Computed values

Calculations on the point defect Br_O in amorphous aluminum-oxygen (40 at.% Al and 60 at.% O) (site average, E_F = 0 at the valence band edge, reference phases: solid Br2, O2 molecule) with r2SCAN meta-GGA (remark: the same calculation in HSE06 failed its lab check; a learned potential made the glass) yield a formation energy in charge state +1 of 3.43 eV, a formation energy in charge state 0 of 7.61 eV and a formation energy in charge state -1 of 11.38 eV.